DFT results

When Sn2Te5 in No. 166 is calculated with r2SCAN+rVV10, the unit cell volume (hexagonal axes) is 661.3 Å³, the number of atoms in the cell is 21 and the volume per atom is 31.49 Å³.